Calculated properties

EAM (force field) predicts that Ag in R-3m has a volume of the conventional unit cell (hexagonal axes) of 153.9 Å³, a number of atoms in the cell of 9 and a volume per atom of 17.10 Å³.
r2SCAN+rVV10 predicts that orthorhombic Y4AsTe3 in Cmmm has a volume of the conventional unit cell of 446.7 Å³ and a number of atoms in the cell of 16.
DFT-r2SCAN gives tetragonal CsAuClF2 in I4/mmm a volume of the conventional unit cell of 517.2 Å³ and a number of formula units Z of 4.
r2SCAN+D3(BJ) predicts that trigonal In2Ga2Se3Te in P3m1 has a volume of the conventional unit cell of 455.0 Å³, a number of formula units Z of 2 and a volume per atom of 28.44 Å³.
TPSSh predicts that TiIrBi in F-43m has a volume of the conventional unit cell of 244.8 Å³ and a number of atoms in the cell of 12.
DFT-HSE06 predicts that orthorhombic Ag3Bi in Pmmn has a volume of the conventional unit cell of 166.0 Å³ and a number of formula units Z of 2.
DFT-PBEsol predicts that orthorhombic ZrTi2O in Cmmm has a volume of the conventional unit cell of 115.2 Å³ and a number of atoms in the cell of 8.
r2SCAN+rVV10 gives AgInSn2SiN4 in P21/c a volume of the conventional unit cell of 559.4 Å³ and a number of atoms in the cell of 36.
MS-PBEl predicts that cubic Y3ZrO in Pm-3m has a volume of the conventional unit cell (5 atoms) of 114.7 Å³.
rev-vdW-DF2 gives hexagonal CdTe a volume of the conventional unit cell of 144.9 Å³, a number of formula units Z of 2 and a volume per atom of 36.23 Å³.
HSEsol gives MgZrNi4 in F-43m a volume of the conventional unit cell of 305.5 Å³ and a number of formula units Z of 4.
DFT-r2SCAN gives orthorhombic Ga3AlPAs3 in Amm2 a volume of the conventional unit cell of 354.4 Å³ and a number of formula units Z of 2.
BLYP predicts that orthorhombic Cu5NiSn2 in Pmm2 has a volume of the conventional unit cell of 123.1 Å³ and a number of formula units Z of 1.
r2SCAN+rVV10 gives monoclinic C14H12CuN6NiO2 in C2/c a volume of the conventional unit cell of 1467 Å³ and a number of atoms in the cell of 144.
DFT-PBEsol predicts that trigonal RbScHgBr6 in P312 has a volume of the conventional unit cell (9 atoms) of 323.5 Å³.
r2SCAN+rVV10 gives monoclinic IrTeI in P2_1/m a volume of the conventional unit cell (Z = 4) of 342.4 Å³.
LAK gives LiTaN2 in I-42d a volume of the conventional unit cell of 214.8 Å³ and a number of atoms in the cell of 16.
r2SCAN+rVV10 gives orthorhombic YSCl in Pmmn a volume of the conventional unit cell of 158.9 Å³ and a number of formula units Z of 2.
PBEsol+D3 predicts that zinc-blende GaN in F-43m has a volume of the conventional unit cell (8 atoms) of 90.88 Å³.
PET-OMAD-S (machine-learned potential) predicts that rhombohedral CsLaS2 in R-3m has a volume of the conventional unit cell (hexagonal axes) of 377.2 Å³ and a number of formula units Z of 3.
PBE0 gives hexagonal Ba2SiO3(CN2) in P-62m a volume of the conventional unit cell of 501.9 Å³ and a number of formula units Z of 3.
DFT-PBEsol predicts that rhombohedral GdInSe2 in R-3m has a volume of the conventional unit cell (hexagonal axes) of 331.8 Å³ and a number of atoms in the cell of 12.
r2SCAN+rVV10 gives orthorhombic ScInTe3 in Cmc2_1 a volume of the conventional unit cell of 660.2 Å³ and a number of atoms in the cell of 20.
MS-B86bl predicts that tetragonal Pt5Au in P4/mmm has a volume of the conventional unit cell (Z = 1) of 91.61 Å³.